DFT results

Formula & Symmetry & Theory & Result \\
\hline
CaZn$_2$As$_2$ & P-3m1, trigonal & r2SCAN meta-GGA & elastic constant (C11) 138 GPa; elastic constant (C12) 36.5 GPa; elastic constant (C13) 31.2 GPa; elastic constant (C33) 116 GPa; elastic constant (C44) 31.5 GPa; elastic constant (C14) 4.7 GPa \\
Y$_2$ZnSi$_2$ & P4/mbm, tetragonal & r2SCAN meta-GGA & elastic constant (C11) 110 GPa; elastic constant (C12) 64.0 GPa; elastic constant (C13) 69.0 GPa; elastic constant (C33) 165 GPa; elastic constant (C44) 92.3 GPa; elastic constant (C66) 72.2 GPa \\
C$_8$H$_9$N$_3$O$_2$ & P-1, triclinic & r2SCAN+rVV10 & elastic constant (C45) 4.8 GPa; elastic constant (C46) -0.2 GPa; elastic constant (C56) -0.8 GPa \\
C$_{13}$H$_{12}$Br$_2$N$_4$OPb & P-1, triclinic & r2SCAN+rVV10 & elastic constant (C11) 29.4 GPa; elastic constant (C12) 14.6 GPa; elastic constant (C13) 15.3 GPa; elastic constant (C22) 26.5 GPa; elastic constant (C23) 20.1 GPa; elastic constant (C33) 27.2 GPa \\